First-principles data

wurtzite ZnO in #186, F dopant on an O site complexed with a Cl dopant on an O site; HSE06 hybrid DFT; binding energy of the complex (p-type limit, EF = Ev, positive = bound): -0.45 eV; binding energy of the complex (EF = Ev + Eg/2, positive = bound): -0.45 eV; binding energy of the complex (n-type limit, EF = Ec, positive = bound): -0.45 eV; binding energy of the complex (neutral defects, positive = bound): -0.45 eV
monoclinic ZnGaInO4 in #10, F at an interstitial site complexed with a F dopant on an O site, modeled as an ordered alloy; r2SCAN meta-GGA (remark: F_i can rearrange into a lower defect); binding energy of the complex ((F_O–F_i)^{+1} formed from F_O^{+1} + F_i^{0}, positive = bound): 0.55 eV; binding energy of the complex ((F_O–F_i)^{0} formed from F_O^{+1} + F_i^{-1}, positive = bound): 0.89 eV
bixbyite In2O3 in #206, Si dopant on an In site complexed with a Ge dopant on an In site; HSE06 hybrid DFT; binding energy of the complex ((Ge_In–Si_In)^{+2} formed from Ge_In^{+1} + Si_In^{+1}, positive = bound): -0.01 eV
cubic GaAs, As vacancy defect complexed with a Sn dopant on a Ga site; HSE06 hybrid DFT (remark: Sn_Ga–v_As can rearrange into a lower defect; v_As can rearrange into a lower defect); binding energy of the complex ((Sn_Ga–Vac_As)^{+2} formed from Sn_Ga^{+1} + Vac_As^{+1}, positive = bound): 0.69 eV; binding energy of the complex ((Sn_Ga–Vac_As)^{0} formed from Sn_Ga^{+1} + Vac_As^{-1}, positive = bound): 0.98 eV
orthorhombic HfO2 in #29, H at an interstitial site complexed with a Ti dopant on a Hf site; r2SCAN meta-GGA; binding energy of the complex ((Ti_Hf–H_i)^{+2} formed from Ti_Hf^{+1} + H_i^{+1}, positive = bound): 0.15 eV; binding energy of the complex ((Ti_Hf–H_i)^{+1} formed from Ti_Hf^{0} + H_i^{+1}, positive = bound): 0.21 eV; binding energy of the complex ((Ti_Hf–H_i)^{0} formed from Ti_Hf^{-1} + H_i^{+1}, positive = bound): 0.52 eV; binding energy of the complex ((Ti_Hf–H_i)^{-2} formed from Ti_Hf^{-1} + H_i^{-1}, positive = bound): 0.01 eV; binding energy of the complex ((Ti_Hf–H_i)^{-3} formed from Ti_Hf^{-2} + H_i^{-1}, positive = bound): -0.04 eV
zircon (ZrSiO4), H at an interstitial site complexed with a Si vacancy defect; r2SCAN meta-GGA (remark: the host may rearrange around v_Si–H_i(0); the host may rearrange around v_Si(-1); v_Si can rearrange into a lower defect); binding energy of the complex ((Vac_Si–H_i)^{0} formed from Vac_Si^{-1} + H_i^{+1}, positive = bound): 2.47 eV
wurtzite GaN in #186, P dopant on a N site complexed with a Ge dopant on a Ga site; r2SCAN meta-GGA; binding energy of the complex ((Ge_Ga–P_N)^{+1} formed from Ge_Ga^{+1} + P_N^{0}, positive = bound): 0.14 eV
diamond cubic Si in #227, O at an interstitial site complexed with a B substitutional; HSE06 hybrid DFT; binding energy of the complex ((B_Si–O_i)^{-1} formed from B_Si^{-1} + O_i^{0}, positive = bound): 0.23 eV
rocksalt MgO, Sc dopant on a Mg site complexed with an Al dopant on a Mg site; HSE06 hybrid DFT; binding energy of the complex (p-type limit, EF = Ev, positive = bound): -0.45 eV; binding energy of the complex (EF = Ev + Eg/2, positive = bound): -0.45 eV; binding energy of the complex (n-type limit, EF = Ec, positive = bound): 0.05 eV; binding energy of the complex (neutral defects, positive = bound): 0.05 eV
rutile SnO2 in #136, oxygen divacancy; HSE06 hybrid DFT; binding energy of the complex (EF = Ev + Eg/2, positive = bound): -0.37 eV; binding energy of the complex (n-type limit, EF = Ec, positive = bound): 0.86 eV; binding energy of the complex (neutral defects, positive = bound): 0.86 eV
monoclinic ZrO2 in #14, Sc dopant on a Zr site complexed with a N dopant on an O site; r2SCAN meta-GGA (remark: N_O–Sc_Zr(+4) may not be converged); binding energy of the complex ((N_O–Sc_Zr)^{+4} formed from N_O^{+5} + Sc_Zr^{-1}, positive = bound): 1.33 eV
alpha-quartz SiO2 in #154, interstitial O complexed with an As dopant on a Si site; HSE06 hybrid DFT (remark: the host may rearrange around As_Si–O_i(-3); As_Si–O_i(-3) may not be converged); binding energy of the complex (n-type limit, EF = Ec, positive = bound): -0.96 eV
β-Si3N4 in #176, P dopant on a Si site complexed with a C dopant on a N site; r2SCAN meta-GGA (remark: some electrons of C_N–P_Si(-4) may be the host's own; C_N–P_Si(-4) may not be converged; some electrons of P_Si(-3) may be the host's own); binding energy of the complex ((C_N–P_Si)^{-4} formed from C_N^{-1} + P_Si^{-3}, positive = bound): -1.21 eV
theta-Al2O3 in C2/m, Mg on Al's site next to N on O's site; PBE0 (remark: Mg_Al–N_O(+3) has rearranged away from the named sites; the host may rearrange around Mg_Al–N_O(+3)); binding energy of the complex ((Mg_Al–N_O)^{+3} formed from Mg_Al^{0} + N_O^{+3}, positive = bound): 1.39 eV
4H-SiC, Si vacancy defect complexed with a Ti dopant on a Si site; r2SCAN meta-GGA (remark: Ti_Si–v_Si(-1) can rearrange into a lower defect; Ti_Si–v_Si can rearrange into a lower defect; v_Si can rearrange into a lower defect); binding energy of the complex ((Ti_Si–Vac_Si)^{-1} formed from Ti_Si^{0} + Vac_Si^{-1}, positive = bound): 0.16 eV
zincblende SiGe, F at an interstitial site complexed with a Sn dopant on a Ge site, modeled as an ordered alloy; HSE06 hybrid DFT (remark: Sn_Ge–F_i(0) may not be converged; Sn_Ge(0) can rearrange into a lower defect; F_i can rearrange into a lower defect); binding energy of the complex (neutral defects, positive = bound): 0.16 eV
hexagonal La2O3 in #164, interstitial O complexed with a Ge dopant on a La site; HSE06 hybrid DFT (remark: the host may rearrange around O_i(+2)); binding energy of the complex ((Ge_La–O_i)^{+3} formed from Ge_La^{+1} + O_i^{+2}, positive = bound): -0.04 eV
2H-AlN, Y dopant on an Al site complexed with a Li dopant on an Al site; HSE06 hybrid DFT; binding energy of the complex ((Li_Al–Y_Al)^{-1} formed from Li_Al^{-1} + Y_Al^{0}, positive = bound): 0.29 eV; binding energy of the complex ((Li_Al–Y_Al)^{-2} formed from Li_Al^{-2} + Y_Al^{0}, positive = bound): 0.18 eV
HfZrO4 in Pc, F on O's site next to a vacancy of Hf, an ordered alloy; HSE06 hybrid DFT (remark: the host may rearrange around F_O–v_Hf(0); F_O–v_Hf can rearrange into a lower defect; the host may rearrange around v_Hf(-1); v_Hf can rearrange into a lower defect); binding energy of the complex ((F_O–Vac_Hf)^{0} formed from F_O^{+1} + Vac_Hf^{-1}, positive = bound): 0.94 eV
2H-WS2, H at an interstitial site complexed with a Mo dopant on a W site; HSE06 hybrid DFT; binding energy of the complex (p-type limit, EF = Ev, positive = bound): 0.00 eV; binding energy of the complex (EF = Ev + Eg/2, positive = bound): 0.00 eV; binding energy of the complex (n-type limit, EF = Ec, positive = bound): 0.27 eV; binding energy of the complex (neutral defects, positive = bound): 0.24 eV
beta-Ga2O3 in #12, N dopant on an O site complexed with a Li dopant on a Ga site; PBE0 (remark: Li_Ga–N_O(+5) has rearranged away from the named sites; the host may rearrange around Li_Ga–N_O(+5); Li_Ga–N_O(+5) may not be converged); binding energy of the complex ((Li_Ga–N_O)^{+5} formed from Li_Ga^{+1} + N_O^{+4}, positive = bound): 3.84 eV
C in Fd-3m, Be on C's site next to interstitial C; HSE06 hybrid DFT (remark: Be_C–C_i(0) has rearranged away from the named sites); binding energy of the complex (neutral defects, positive = bound): 6.25 eV
zincblende GaP, Zn dopant on a Ga site complexed with a Te dopant on a P site; HSE06 hybrid DFT; binding energy of the complex (p-type limit, EF = Ev, positive = bound): 0.55 eV; binding energy of the complex (EF = Ev + Eg/2, positive = bound): 0.55 eV; binding energy of the complex (n-type limit, EF = Ec, positive = bound): 0.55 eV; binding energy of the complex (neutral defects, positive = bound): 2.79 eV
diamond-cubic Ge, Si substitutional complexed with an As substitutional; r2SCAN meta-GGA; binding energy of the complex ((As_Ge–Si_Ge)^{+1} formed from As_Ge^{+1} + Si_Ge^{0}, positive = bound): -0.01 eV